B28C3 [P1, triclinic] / r2SCAN, harmonic, at constant volume / harmonic phonon specific heat Cph at 298 K using the r2SCAN functional: 335 J/(mol K)
Zr14N19 [C2/m, monoclinic] / r2SCAN, harmonic, at constant volume / harmonic phonon specific heat Cph at 298 K using the r2SCAN functional: 624 J/(mol K)
Cd3ZnTe4 [P-43m, cubic] / r2SCAN+rVV10, harmonic, at constant volume / harmonic phonon specific heat Cph at 298 K using the r2SCAN functional: 194.4 J/(mol K)
Li4Ga3AlGe4 [P-4m2, tetragonal] / r2SCAN, harmonic, at constant volume / harmonic phonon specific heat Cph at 298 K using the r2SCAN functional: 269 J/(mol K)
Ti2ZnGe3 [Amm2, orthorhombic] / r2SCAN, harmonic, at constant volume / harmonic phonon specific heat Cph at 298 K using the r2SCAN functional: 139.8 J/(mol K)
Ho4PdZn3 [P4/mmm, tetragonal] / r2SCAN, harmonic, at constant volume / harmonic phonon specific heat Cph at 298 K using the r2SCAN functional: 195.2 J/(mol K)
TiNb2C2 [R-3m, rhombohedral] / r2SCAN, harmonic, at constant volume / harmonic phonon specific heat Cph at 298 K using the r2SCAN functional: 92.5 J/(mol K)
BaAg4Te3 [P4/mmm, tetragonal] / r2SCAN+rVV10, harmonic, at constant volume / harmonic phonon specific heat Cph at 298 K using the r2SCAN functional: 196.8 J/(mol K)
ZrNb5C6 [C2/m, monoclinic] / r2SCAN, harmonic, at constant volume / harmonic phonon specific heat Cph at 298 K using the r2SCAN functional: 223 J/(mol K)
SrTiTeO6 [P-31c] / r2SCAN, harmonic, at constant volume / harmonic phonon specific heat Cph at 298 K using the r2SCAN functional: 165.6 J/(mol K)
Zn2InSbO6 [R3, rhombohedral] / r2SCAN, harmonic, at constant volume / harmonic phonon specific heat Cph at 298 K using the r2SCAN functional: 194 J/(mol K)
B6Sb [R-3m, rhombohedral] / r2SCAN+rVV10, harmonic, at constant volume / harmonic phonon specific heat Cph at 298 K using the r2SCAN functional: 91.7 J/(mol K)